Calculated properties

Task: estimate the r2SCAN result for WTc2Sn [Fm-3m].
Answer: cell volume V 252.8 Å³ and number of atoms in the cell 16

Q: What does r2SCAN give for Na2WO4 [I-42m]?
A: The unit-cell volume is 262.9 Å³ and the number of formula units Z is 2.

Q: What does r2SCAN give for BaHfF6 [R-3]?
A: The unit cell volume (hexagonal axes, 24 atoms) is 355.4 Å³.

Task: estimate the PBE result for alpha-gallium sesquioxide [R-3c, No. 167].
Answer: conventional cell volume (hexagonal axes, Z = 6) 303.2 Å³ and volume per atom 10.11 Å³